Simulation summary

When a (10-11) slab of CaCu5-type YCu5 [P6/mmm, No. 191] (terminated by a half-occupied layer of Cu over YCu2) is calculated with r²SCAN, the workfunction is 3.68 eV. When the (101) surface of LiIrSn4 [I4/mcm] (ending in Sn over Li) is calculated with r²SCAN, the workfunction is 3.95 eV. When a (1 0 0) slab of Ag2AsSe3 [Imm2, No. 44] is calculated with r²SCAN, the workfunction is 5.46 eV. When a (0 0 1) slab of CaAs2 [Pnma, No. 62] (20.7 Å thin film) is calculated with r²SCAN+D3(BJ)+SOC, the workfunction is 3.46 eV. We ran r²SCAN on a (10-17) slab of Ca2Ir3In [R-3m, No. 166] and found that its workfunction is 3.46 eV. When a (1 1 0) slab of La6Mg23C [Fm-3m, No. 225] (terminated by La2Mg11C over 2 Mg) is calculated with r²SCAN, the workfunction is 3.38 eV. We ran r²SCAN on the (010) surface of BaCaSn2 [Cmcm] and found that its workfunction is 2.15 eV. We ran HSE06 on a (0 0 1) slab of Pt2Pd5 [C2/m, No. 12] (6.1 Å thin film) and found that its workfunction is 4.87 eV. When a (1 0 1) slab of Ru5PdGa6 [Immm, No. 71] is calculated with r²SCAN, the workfunction is 4.38 eV. We ran r²SCAN on a (10-11) slab of TiMn2 Laves phase (terminated by TiMn over Mn) and found that its workfunction is 4.03 eV. When a (1 0 0) slab of MnNbS5 [P21/m, No. 11] (terminated by S over S, S and Nb) is calculated with r²SCAN+rVV10, the workfunction is 4.88 eV. We ran r²SCAN on a (1 1 0) slab of TaWSi4 [P4/nmm, No. 129] and found that its workfunction is 4.15 eV. When a (1 3 0) slab of Y4TlS2 [Cmcm, No. 63] is calculated with r²SCAN+rVV10, the workfunction is 3.23 eV. When a (1 0 2) slab of Y2RuZn [P4/mmm, No. 123] (terminated by Y over RuZn) is calculated with r²SCAN, the workfunction is 3.25 eV. When the (0001) surface of ThNbSi3 [P63/mmc] is calculated with r²SCAN, the workfunction is 3.31 eV. We ran r²SCAN on a (1 0 3) slab of Ruddlesden–Popper bilayer strontium ruthenate [I4/mmm, No. 139] (terminated by O over Sr and RuO) and found that its workfunction is 2.90 eV.